Computed values

| Formula | Space group | Theory | Lattice vibrational entropy at 50 K [J/(mol K)] | Lattice vibrational entropy at 100 K [J/(mol K)] | Lattice vibrational entropy at 200 K [J/(mol K)] | Lattice vibrational entropy at 298 K [J/(mol K)] | Lattice vibrational entropy at 600 K [J/(mol K)] | Lattice vibrational entropy at 1000 K [J/(mol K)] |
|---|---|---|---|---|---|---|---|---|
| HgZn2Te3 | Cc | r²SCAN+rVV10 | 56.4 | 122.4 | 213.0 | 270.0 | 372.6 | 448.8 |